Calculated properties

formula  symmetry  method  calculated energy gap [eV]
Cs2TaSeCl5  #107  HSE06  2.89
NaTlCa2O4  #74  HSE06  2.59